First-principles data

- Ti3GaB4 [P-6m2]: DFT (PBE) conventional cell volume (8 atoms) 85.60 Å³
- AuGeP₂ [I4̄2d, no. 122]: MACE-MPA-0 (machine-learned potential) conventional cell volume (Z = 4) 335.2 Å³
- Ca2AuP [Fm-3m]: r2SCAN meta-GGA conventional cell volume (16 atoms) 361.8 Å³, volume per atom 22.61 Å³
- AuCuSi₂Y [I4̄m2, no. 119]: PET-OMAD-S (machine-learned potential) conventional cell volume 165.9 Å³, number of atoms in the cell 10
- TiTa [P4/nmm]: DFT (PBEsol) conventional cell volume (4 atoms) 68.56 Å³, volume per atom 17.14 Å³
- AgAl₅Cu₄ [C2/m, no. 12]: PET-OMat-S (machine-learned potential) conventional cell volume 295.8 Å³, number of formula units Z 2
- CS2 [P42/mnm]: MACE-MPA-0+D3(BJ) (machine-learned potential) (remark: doubtful: it relaxed to a cell whose proportions differ from the given one's by over 8%) conventional cell volume (Z = 2) 167.2 Å³
- V3Rh2Pt [Imma]: r2SCAN meta-GGA conventional cell volume 329.3 Å³, number of atoms in the cell 24
- YbP [Fm-3m]: r2SCAN meta-GGA conventional cell volume 176.3 Å³, number of atoms in the cell 8
- FeGe₂Mn [P4/mmm, no. 123]: r2SCAN meta-GGA conventional cell volume 56.72 Å³, number of formula units Z 1
- BaIn2O4 [Pnma]: r2SCAN meta-GGA conventional cell volume (Z = 4) 397.6 Å³
- Ag₃AlLa₃ [C2/m, no. 12]: r2SCAN meta-GGA conventional cell volume 757.4 Å³, number of formula units Z 4, volume per atom 27.05 Å³
- GaMn₂Ta [P4/mmm, no. 123]: r2SCAN meta-GGA conventional cell volume 57.44 Å³, number of formula units Z 1
- Ge₃Mn₅N₁₄Zn₆ [P1, no. 1]: r2SCAN meta-GGA conventional cell volume (28 atoms) 317.0 Å³
- Nb₂Ru₃Ti [P4/mmm, no. 123]: r2SCAN meta-GGA conventional cell volume 91.73 Å³, number of formula units Z 1, volume per atom 15.29 Å³
- NbWSe4 [Cm]: PBE+D3(BJ) conventional cell volume 242.9 Å³, number of atoms in the cell 12